r²SCAN gives TmP5 (P2_1/m) a unit cell volume (Z = 2) of 238.4 Å³.

r²SCAN predicts that Sr2Cu2MgO2Se2 (I4/mmm) has a unit cell volume of 301.6 Å³ and a number of formula units Z of 2.